1. InGa₂As₃ (Cc, No. 9), negative charge carriers (e⁻): r2SCAN + spin-orbit coupling (remark: The undoped crystal's own electrons and holes change the coefficient by 10 μV/K or more up to 10¹⁸ per cm³ at 900 K, and the second set's often at heavier doping and lower temperature too. Those values hang on the gap, and on giving electrons and holes the same relaxation time. r2SCAN usually makes a gap too narrow. HSE06 gives these bands a gap of 0.91 eV) peak thermoelectric power factor per relaxation time at 300 K 0.75 ×10¹⁰ W/(m K² s), peak thermoelectric power factor per relaxation time at 600 K 3.0 ×10¹⁰ W/(m K² s), peak thermoelectric power factor per relaxation time at 900 K 12 ×10¹⁰ W/(m K² s)
2. NiIrTe₆ (R3̄, No. 148): r²SCAN shear modulus 20.4 GPa, Young's modulus 55.9 GPa, transverse contraction ratio 0.37, mass per unit volume 8.56 g cm⁻³, hydrostatic bulk modulus 70.9 GPa, elastic anisotropy index Aᵁ 3.1